{"formula": "cubic CsF₃Sn", "sg": "Pm3̄m", "xc": "PET-MAD-S 1.6+D3(BJ) (machine-learned potential)", "volume of the conventional unit cell (Z = 1) [Å³]": 104.6, "volume per atom [Å³]": 20.92}
{"formula": "hexagonal KNbO₃", "sg": "P6₃/mmc", "xc": "r2SCAN", "volume of the conventional unit cell (30 atoms) [Å³]": 410.1}
{"formula": "tetragonal Ca₂Ga₃SiZn₄", "sg": "P4̄m2", "xc": "r2SCAN", "volume of the conventional unit cell (10 atoms) [Å³]": 185.3}
{"formula": "ZrHfO4", "sg": "I-4m2", "xc": "RPBE", "volume of the conventional unit cell [Å³]": 176.4, "number of formula units Z": 2}
{"formula": "orthorhombic AlAsGaSb", "sg": "Pmm2", "xc": "PBE", "volume of the conventional unit cell [Å³]": 107.3, "number of atoms in the cell": 4, "volume per atom [Å³]": 26.82}
{"formula": "orthorhombic K₇NaO₄", "sg": "Imm2", "xc": "MACE-MPA-0 (machine-learned potential)", "volume of the conventional unit cell [Å³]": 610.2, "number of formula units Z": 2, "volume per atom [Å³]": 25.43}
{"formula": "tetragonal BaP₂V₂", "sg": "I4/mmm", "xc": "AM05", "volume of the conventional unit cell [Å³]": 191.3, "number of atoms in the cell": 10}
{"formula": "orthorhombic Se₃Sn₂Sr", "sg": "Pmc2₁", "xc": "PET-OMAD-S (machine-learned potential)", "volume of the conventional unit cell [Å³]": 326.8, "number of atoms in the cell": 12}
{"formula": "orthorhombic GeMnO₅Sn", "sg": "Pnma", "xc": "r2SCAN+U", "volume of the conventional unit cell [Å³]": 413.4, "number of atoms in the cell": 32}
{"formula": "trigonal BeS₂SeZn₂", "sg": "P3m1", "xc": "PET-OMAD-S (machine-learned potential)", "volume of the conventional unit cell (6 atoms) [Å³]": 111.2}
{"formula": "orthorhombic NiSi₂Zr", "sg": "Cmcm", "xc": "PBEsol", "volume of the conventional unit cell (Z = 4) [Å³]": 229.6}
{"formula": "rhombohedral Br₃Li₂", "sg": "R3̄c", "xc": "PBEsol", "volume of the conventional unit cell (hexagonal axes, 30 atoms) [Å³]": 673.7, "volume per atom [Å³]": 22.46}